Calculated properties

Compound & Space group & Case & Method & Remark & Result \\
\hline
orthorhombic PtCuAgS2 & Pmm2 & - & r²SCAN+rVV10 & - & energy above competing phases 28 meV/atom \\
tetragonal CuW6Ta & P4/mmm & - & HSE06 & - & calculated band gap 0.0 eV \\
cubic MgGeF6 & Fm-3m & p-type carriers & r²SCAN with spin–orbit coupling & - & highest power factor over relaxation time (300 K) 36 ×10¹⁰ W/(m K² s); highest power factor over relaxation time (600 K) 50 ×10¹⁰ W/(m K² s); highest power factor over relaxation time (900 K) 53 ×10¹⁰ W/(m K² s) \\
BaHgS2 & Pmc21 & (110) surface & r²SCAN+rVV10 & - & surface energy 0.6 J/m2 \\
Ag2CuSnS4 & I-4 & - & PET-OMat-S (machine-learned potential) & - & elastic constant C44 20.67 GPa; Poisson's ratio (Hill average) 0.382 \\
monoclinic GaSr2SiP & P21/m & gallium-on-strontium antisite defect, site 2e at 0.18 0.25 0.4, in the growth that favours it most & r²SCAN+rVV10 with HSE06 band edges & - & formation energy with Fermi level in mid gap 2.16 eV \\
Y3Mg2Ir3Zn & Amm2 & - & r2SCAN & - & states at the Fermi level 0.44 per eV per atom \\
RbKPuCl6 & P-31c & - & r²SCAN+rVV10 & - & energy above hull 40 meV/atom; cohesive energy 3.72 eV/atom; density 3.11 g/cm³; formation energy with spin-orbit coupling -2.250 eV/atom \\
NiPt2Y3 & - & (110) thin film, about 12 Å thick ({110} on the underlying cubic axes), with Au for the outermost Pt & HSE06 & doubtful & density of states within about 0.2 eV of the Fermi level 0.464 states/eV per atom \\
rhombohedral Zn4Ir3 & R-3m & - & WC & - & density of states within about 0.2 eV of the Fermi level 0.672 states/eV per atom \\
spinel CuCo2Se4 & Fd-3m & - & r2SCAN & - & field gradient's asymmetry (Se) 0.00 \\
2H-MoSe2 & - & selenium-on-molybdenum antisite defect & r²SCAN+rVV10 with HSE06 band edges & further charges may be stable & transition level above valence band (0/-1) 0.75 eV; transition level below conduction band (0/-1) 0.65 eV; transition level above valence band (-1/-2) 1.34 eV; transition level below conduction band (-1/-2) 0.05 eV \\